DFT results

1. MgTiGa2 (space group P4/mmm): HSE03 unit-cell volume 65.16 Å³, number of atoms in the cell 4
2. CdB<sub>2</sub>O<sub>4</sub> (space group C2/c): r2SCAN meta-GGA unit-cell volume (Z = 4) 296.5 Å³
3. YTiCu6 (space group Pmm2): r2SCAN meta-GGA unit-cell volume 114.8 Å³, number of formula units Z 1
4. Zr<sub>2</sub>Ti (space group P6/mmm): SOGGA unit-cell volume (Z = 1) 59.84 Å³
5. AlCrMo<sub>4</sub>N<sub>2</sub> (space group P-6m2): DFT (PBEsol) unit-cell volume 98.37 Å³, number of atoms in the cell 8
6. Pt3PdCoNiSi6 (space group Pm): r2SCAN meta-GGA unit-cell volume 160.6 Å³, number of formula units Z 1
7. AlGa<sub>3</sub>P<sub>3</sub>As (space group Cm): PET-OMAD-S (machine-learned potential) unit-cell volume 332.8 Å³, number of atoms in the cell 16
8. CuScTe<sub>2</sub> (space group P3m1): DFT (PBE) unit-cell volume (4 atoms) 105.5 Å³, volume per atom 26.38 Å³
9. BaSrAg2Ge6 (space group Amm2): r2SCAN meta-GGA unit-cell volume 449.8 Å³, number of formula units Z 2
10. AlGa<sub>3</sub>Mg<sub>3</sub> (space group C2/m): r2SCAN meta-GGA unit-cell volume (28 atoms) 542.6 Å³
11. In<sub>2</sub>Ti<sub>2</sub>N (space group R-3m): r2SCAN meta-GGA unit-cell volume (hexagonal axes, 15 atoms) 246.6 Å³
12. Y3Au2In2 (space group Cmmm): r2SCAN meta-GGA unit-cell volume (Z = 2) 341.2 Å³
13. AgYTeSe (space group P2/m): DFT (PBEsol) unit-cell volume (8 atoms) 203.4 Å³
14. BeK<sub>4</sub>P<sub>2</sub> (space group R-3m): PET-OMat-S (machine-learned potential) unit-cell volume (hexagonal axes) 686.9 Å³, number of atoms in the cell 21
15. Sn<sub>3</sub>EuCs<sub>4</sub>Se<sub>9</sub> (space group R3): r²SCAN+rVV10 unit-cell volume (hexagonal axes) 1758 Å³, number of formula units Z 3, volume per atom 34.47 Å³
16. Ga2NP (space group P3m1): r2SCAN meta-GGA unit-cell volume 124.5 Å³, number of formula units Z 2